thiospinel Ni2CoS4 (Fd-3m)
functional: r2SCAN
electron occupation of the 3d subshell per nickel atom: 8.5
centre of gravity of the occupied Ni 3d states with respect to the Fermi energy: -2.74 eV
electron occupation of the 3d subshell per cobalt atom: 7.6
centre of gravity of the occupied Co 3d states with respect to the Fermi energy: -2.56 eV
electron occupation of the 3p subshell per sulfur atom: 4.6
centre of gravity of the occupied S 3p states with respect to the Fermi energy: -4.07 eV

Sb36Ge28S19Te17 glass
functional: r2SCAN+rVV10
remark: a learned potential made the glass; this method failed its lab check; its conductivities tend to be low
κ_AF(300 K): 0.164 W/(m K)
thermal diffusivity α at room temperature: 0.122 mm²/s

trigonal VTi3C2As2 (P3m1, No. 156)
functional: r2SCAN
R(450 nm): 42 %
R(550 nm): 46 %
R(633 nm): 52 %
R(650 nm): 52 %

tetragonal Zn2Na2O3 (P43212, No. 96)
functional: r2SCAN
remark: without LO-TO splitting
highest-frequency Γ mode without LO–TO splitting: 643 cm^-1